DFT results

## La2PtAl3 (P63/mmc)
DFT (r2SCAN) results
states at Fermi level with spin-orbit coupling: 0.64 per eV per atom
cohesive energy with spin-orbit coupling: 4.74 eV/atom

## LaAu2GaAl (P4/nmm)
DFT (r2SCAN) results
states at Fermi level with spin-orbit coupling: 0.51 per eV per atom

## Nb5Sb2Zn (I4/mcm)
DFT (r2SCAN) results
states at Fermi level with spin-orbit coupling: 0.61 per eV per atom

## CrCs2I4 (I4/mmm)
r2SCAN+U+rVV10 results
states at Fermi level with spin-orbit coupling: 0.11 per eV per atom